We ran r²SCAN+rVV10 on L12 ScRh<sub>3</sub> (100)/tetragonal BiOCl (001) (remark: this method failed a lab check: work of separation) and found that its work of separation is 0.88 J/m2.
When cubic V<sub>3</sub>Sn (111)/hexagonal Ru (0001) is calculated with r²SCAN+rVV10, the work of separation is 5.18 J/m2, the shortest distance across the interface is 2.35 Å and the work function of V<sub>3</sub>Sn minus that of Ru is -1.11 eV.
We ran r²SCAN+rVV10 on hexagonal WC (10-10)/trigonal SrZn<sub>2</sub>P<sub>2</sub> (0001), lattice match 2 (remark: this method failed a lab check: work of separation) and found that its work of separation is 1.59 J/m2.
When hexagonal SrCuAs (0001)/hexagonal MoS<sub>2</sub> (0001) is calculated with r²SCAN+rVV10, the work of separation is 0.84 J/m2, the shortest distance across the interface is 2.94 Å and the interface dipole (ID) is -2.29 eV.
When Immm Nb3B4(001) on P-3m1 Ni2In3(01-11) is calculated with r²SCAN+rVV10, the work of separation is 3.06 J/m2, the shortest distance across the interface is 2.10 Å and the work function of Nb<sub>3</sub>B<sub>4</sub> minus that of Ni<sub>2</sub>In<sub>3</sub> is -0.31 eV.
When orthorhombic Ni<sub>2</sub>Si (100)/β-Li<sub>3</sub>Sb (100) is calculated with r²SCAN+rVV10 (remark: this method failed a lab check: work of separation), the work of separation is 2.00 J/m2.
When orthorhombic Au<sub>2</sub>O<sub>3</sub> (010)/tetragonal InPS<sub>4</sub> (100) is calculated with r²SCAN+rVV10, the work of separation is 1.26 J/m2, the shortest distance across the interface is 1.60 Å and the interface dipole (ID) is 0.15 eV.
When rhombohedral MgAl<sub>2</sub>Se<sub>4</sub> (0001)/rhombohedral RbLaO<sub>2</sub> (0001) is calculated with r²SCAN+rVV10, the work of separation is 0.182 J/m2, the shortest distance across the interface is 3.78 Å and the interface dipole (ID) is 1.26 eV.
We ran r²SCAN+rVV10 on cubic HgF<sub>2</sub> (100)/tetragonal Zn<sub>3</sub>P<sub>2</sub> (001) and found that its work of separation is 2.21 J/m2 and its shortest distance across the interface is 1.93 Å.
We ran r²SCAN+rVV10 on cubic CdSe (110)/rhombohedral GeTe (11-20) and found that its work of separation is 0.669 J/m2, its shortest distance across the interface is 2.76 Å and its interface dipole (ID) is -0.0452 eV.
We ran r²SCAN+rVV10 on YF<sub>3</sub> (111) covered by Ni (111) (remark: this method failed a lab check: a work of adhesion's change between two substrates) and found that its work of separation is 0.71 J/m2, its W<sub>adh</sub> (upper limit 2 × metal surface energy) is 0.71 J/m2 and its Young–Dupré contact angle is 136 degrees.
We ran r²SCAN+rVV10 on wurtzite-kesterite Ag<sub>2</sub>ZnSiS<sub>4</sub> (010)/tetragonal CuInS<sub>2</sub> (101) and found that its work of separation is 0.57 J/m2, its shortest distance across the interface is 2.30 Å and its interface dipole (ID) is -0.37 eV.